Compound  Symmetry  Method  Remark  Result
BaSrBi2B2S8  #8  r2SCAN  -  cell volume V 690.4 Å³; number of formula units Z 2
sodalite-type Li4Be3(PO4)3Br  -  r2SCAN  -  cell volume V (Z = 2) 525.8 Å³
Mo3P5  #187  r2SCAN  -  cell volume V (8 atoms) 127.0 Å³
Ge5C7  #8  PET-OMAD-S (machine-learned potential)  -  cell volume V (24 atoms) 295.9 Å³; volume per atom 12.33 Å³
Rb2AuNiF6  Fm-3m  SevenNet-0 (machine-learned potential)  -  cell volume V 644.2 Å³; number of formula units Z 4; volume per atom 16.11 Å³
SrCu2  #227  PBEsol  -  cell volume V 447.4 Å³; number of formula units Z 8
Ta3HfO8  #139  MACE-MPA-0 (machine-learned potential)  -  cell volume V (24 atoms) 253.3 Å³; volume per atom 10.55 Å³
cubic Laves phase LuAl2  -  PBE  -  cell volume V (24 atoms) 465.3 Å³
La2Fe2CoPtB4  #21  HSEsol  -  cell volume V 273.1 Å³; number of atoms in the cell 20; volume per atom 13.65 Å³
K2BiTaO6  #127  r2SCAN  -  cell volume V 268.8 Å³; number of formula units Z 2
Cr7Ga  #139  PBEsol  doubtful  cell volume V 186.4 Å³; number of formula units Z 2
LiCuI2  P3m1  r2SCAN+rVV10  -  cell volume V 115.8 Å³; number of atoms in the cell 4
GeSb2S2Te2  #119  PBEsol  -  cell volume V 360.0 Å³; number of formula units Z 2
MgNb2Rh3  P4/mmm  r2SCAN  -  cell volume V 92.49 Å³; number of formula units Z 1
RbNaCdSe2  #119  PBEsol+D3  -  cell volume V 281.9 Å³; number of atoms in the cell 10
LiPd2Sn  #225  MS2  -  cell volume V (Z = 4) 245.2 Å³